crystal; space group; method; reflectivity (450 nm) [%]; reflectivity (550 nm) [%]; reflectivity (633 nm) [%]; reflectivity (650 nm) [%]
Rh4In3Ga; P4/mmm; r²SCAN; 45; 48; 50; 51